First-principles data

strontium lanthanum titanium nitride Sr3LaTi4N8 (space group P21/m, no. 11) / r2SCAN+DMFT at 600 K with no U on the anions / weight of the conductivity under 0.5 eV by DMFT, as a share of the bands' 103 % / daylight transmittance of a metal's 10 nm film by DMFT 74 % / solar absorptance of a flat surface by DMFT 75 % / absorption coefficient at 5000 nm by DMFT 20.4 per μm / reflectance at 5000 nm by DMFT 85 % / paramagnet's gap in DMFT's optics 0.0 eV